First-principles data

V₄C₂N (space group Pnma, #62) / r²SCAN / volume of the conventional unit cell (28 atoms): 274.4 Å³ / volume per atom: 9.800 Å³
cubic CaZrO3 (space group Pm-3m) / PBEsol / volume of the conventional unit cell (Z = 1): 68.81 Å³
CaPdH (space group Cmcm) / r²SCAN / volume of the conventional unit cell: 190.8 Å³ / number of atoms in the cell: 12 / volume per atom: 15.90 Å³
InAl₃N₄ (space group P4̄3m, #215) / r²SCAN / volume of the conventional unit cell: 92.55 Å³ / number of formula units Z: 1
InAlN2 (space group I-42d) / LDA / volume of the conventional unit cell: 198.0 Å³ / number of atoms in the cell: 16
AuLiBa₂As₂ (space group P6̄m2, #187) / r2SCAN+SOC / volume of the conventional unit cell: 163.8 Å³ / number of atoms in the cell: 6
Bi₂OS₂ (space group P4/nmm, #129) / MACE-MPA-0+D3(BJ) (machine-learned potential) / volume of the conventional unit cell (10 atoms): 215.3 Å³
Mg₃TeO₆ (space group R3̄, #148) / HSE06+D3 / volume of the conventional unit cell (hexagonal axes, Z = 6): 640.8 Å³
ZrW2O8 (space group P213) / r²SCAN / volume of the conventional unit cell (44 atoms): 781.0 Å³
Sr4PtBO3N (space group Imm2) / r2SCAN+rVV10 / volume of the conventional unit cell: 374.8 Å³ / number of atoms in the cell: 20 / volume per atom: 18.74 Å³
Mo₄N₃ (space group I4/mmm, #139) / HISS / volume of the conventional unit cell (14 atoms): 148.4 Å³
AlHf₅ (space group Cmmm, #65) / HISS / volume of the conventional unit cell: 257.6 Å³ / number of atoms in the cell: 12 / volume per atom: 21.47 Å³
NbSi₃C₄ (space group P3m1, #156) / MACE-MPA-0 (machine-learned potential) / volume of the conventional unit cell: 182.8 Å³ / number of atoms in the cell: 16
BiLaS (space group P4/nmm, #129) / r2SCAN+rVV10 / volume of the conventional unit cell: 166.3 Å³ / number of formula units Z: 2
GaSrSiH (space group P3m1, #156) / PET-OMat-S (machine-learned potential) / volume of the conventional unit cell: 75.79 Å³ / number of formula units Z: 1
SnCdPb₂S₄ (space group P4mm, #99) / r²SCAN / volume of the conventional unit cell (Z = 1): 199.2 Å³
Ga₂AgNaTe₄ (space group I4̄, #82) / SOGGA / volume of the conventional unit cell: 500.6 Å³ / number of formula units Z: 2 / volume per atom: 31.29 Å³
Mo₃V₂Li₅O₁₀ (space group P1, #1) / r2SCAN+U+rVV10 / volume of the conventional unit cell: 192.6 Å³ / number of atoms in the cell: 20
HfNbBN (space group R3m) / LDA / volume of the conventional unit cell (hexagonal axes, Z = 3): 139.5 Å³ / volume per atom: 11.63 Å³
orthorhombic ZnGeN₂ (space group Pna2₁, #33) / r2SCAN+rVV10 / volume of the conventional unit cell (16 atoms): 180.3 Å³
CSi₃ (space group Pmmn, #59) / GFN1-xTB (tight binding) / volume of the conventional unit cell: 128.5 Å³ / number of formula units Z: 2 / volume per atom: 16.06 Å³
TlIF6 (space group R-3m) / PET-MAD-S 1.6 (machine-learned potential) / volume of the conventional unit cell (hexagonal axes): 435.9 Å³ / number of atoms in the cell: 24
CaF2-type Ga₂Pt / r²SCAN / volume of the conventional unit cell: 209.0 Å³ / number of atoms in the cell: 12
VTiO₄ (space group P2₁/m, #11) / SevenNet-l3i5 (machine-learned potential) / volume of the conventional unit cell: 203.3 Å³ / number of atoms in the cell: 12